According to DFT (r2SCAN), Ga2S2Se2Zn [P-421m, no. 113] has a magnetic moment of 0.00 μB per formula unit. At the DFT (PBEsol) level, Tc3Pt4B2 [R-3m] shows a magnetic moment of 0.00 μB per formula unit. According to r²SCAN+U, potassium ferrite (KFeO2) [C222, no. 21] has a magnetic moment of 0.00 μB per formula unit. According to DFT (PBE), CoNiCu [P3m1] (remark: other calculations of this phase find no net moment) has a magnetic moment of 2.19 μB per formula unit. At the DFT (PBEsol) level, CsPbTl [Cm, no. 8] shows a magnetic moment of 0.00 μB per formula unit. According to DFT (r2SCAN), CoHMn2O6 [Pmn21, no. 31] has a magnetic moment of 0.00 μB per formula unit. At the DFT (PBEsol) level, spinel cadmium ferrite shows a magnetic moment of 2.00 μB per formula unit. According to hybrid DFT (HSE06), TiMnAu6 [C2/m] has a magnetic moment of 5.59 μB per formula unit. According to DFT (r2SCAN), IrSSc [F-43m, no. 216] has a magnetic moment of 0.00 μB per formula unit. According to DFT (r2SCAN), HgPm2Se [P4/mmm, no. 123] (remark: 4f moments left out) has a magnetic moment of 0.00 μB per formula unit. According to r²SCAN+rVV10, Ca2Cu4K2Sn4Y [R-3m, no. 166] has a magnetic moment of 0.00 μB per formula unit. At the DFT (PBE) level, Fe2PdPt [Pmmm, no. 47] (remark: another spin order may be lower) shows a magnetic moment of 6.58 μB per formula unit. At the DFT (r2SCAN) level, cubic perovskite barium ruthenate [Pm-3m, no. 221] shows a magnetic moment of 2.28 μB per formula unit. According to DFT (r2SCAN), InMnPd4 [C2/m, no. 12] has a magnetic moment of 0.00 μB per formula unit. According to PBE0, Sc7In8NbF48 [R-3] (remark: the magnetic order is undecided) has a magnetic moment of 2.00 μB per formula unit. At the DFT (PBEsol) level, CaTi2NbIn2 [P4/mmm] shows a magnetic moment of 0.00 μB per formula unit.